Simulation summary

- (ClO2)RuF6 in P2/c: r2SCAN+rVV10 magnetic moment 0.0 μB/atom
- Mg2Rh5AlB2 in P4/mbm: r²SCAN magnetic moment 0.0 μB/atom